Calculations on barium manganese carbonate (space group R-3, no. 148) with r²SCAN yield a total spin moment per formula unit of 0.00 μB.
Calculations on VAlO3 (space group R32, no. 155) with r²SCAN (remark: other calculations of this phase find no net moment) yield a net magnetic moment per formula unit of 2.0 μB.
With r²SCAN+rVV10, we obtain for C4H4CuN4O6 (space group Pmna, no. 53) a net magnetic moment of 0.00 μB/formula unit.
Calculations on FeO2 (space group Fd-3m) with vdW-DF2 (remark: another spin order may be lower) yield a net moment per formula unit of 2.00 μB.
With PBE, we obtain for Sc2HfO4S (space group P63/mmc, no. 194) a net magnetic moment of 0.00 μB/formula unit.
With PBE0, we obtain for potassium hexafluorophosphate (space group F-43m, no. 216) a magnetic moment per formula unit of 0.00 μB.
With r²SCAN, we obtain for Fe2Pd7 (space group P-31m, no. 162) a magnetic moment of 8.86 μB per formula unit.
Calculations on Sr2Rh3Ag (space group R-3m, no. 166) with PBEsol (remark: the magnetic order is undecided) yield a total spin moment of 0.00 μB per formula unit.
With r²SCAN+rVV10, we obtain for CuBeGaSe3 (space group Cm, no. 8) a net moment of 0.00 μB per formula unit.
With r²SCAN, we obtain for Na2Li2PbO4 (space group C2/m, no. 12) a magnetic moment per formula unit of 0.00 μB.
With r²SCAN, we obtain for Sc4NiCd (space group F-43m) (remark: the magnetic order is undecided) a total magnetic moment of 1.13 μB/formula unit.
Calculations on KBO2 (space group R-3c) with r²SCAN+rVV10 yield a magnetic moment of 0.00 μB/formula unit.
With PBEsol, we obtain for BaAgAl4Si2 (space group R-3m) a magnetic moment per formula unit of 0.00 μB.
Calculations on V5Ge3 (space group I4/mcm, no. 140) with r²SCAN+rVV10 (remark: in its own antiferromagnetic order) yield a total magnetic moment of 0.00 μB/formula unit.
With r²SCAN+rVV10, we obtain for MnIn15Te7Se16Br (space group Cm, no. 8) (remark: the magnetic order is undecided) a total magnetic moment of 5.00 μB per formula unit.
With PBE, we obtain for CdCo2Sb2P6O24 (space group R-3) (remark: another spin order may be lower) a total spin moment of 8.00 μB per formula unit.
With PBE, we obtain for Ni3ZnN (space group Pm-3m, no. 221) a magnetic moment per formula unit of 0.00 μB.
Calculations on SnC (space group R-3) with r²SCAN+rVV10 yield a magnetic moment of 0.00 μB per formula unit.
Calculations on B2 GdRh with PBEsol yield a net moment of 7.0 μB per formula unit.
With PBE0, we obtain for Li31MnO8SCl15 (space group P4mm, no. 99) (remark: the magnetic order is undecided) a total spin moment of 5.00 μB/formula unit.
With r²SCAN, we obtain for Er2Ru2Tl (space group Cmmm, no. 65) (remark: 4f moments left out; the magnetic order is undecided) a net moment of 0.87 μB/formula unit.
Calculations on Cd2Cr3IrS8 (space group R-3m) with r²SCAN yield a magnetic moment of 0.00 μB per formula unit.
With TM, we obtain for Mn2SnSe4 (space group Cmmm, no. 65) a net moment of 0.00 μB/formula unit.
Calculations on W3N5 (space group C2/m) with r²SCAN yield a net magnetic moment per formula unit of 0.00 μB.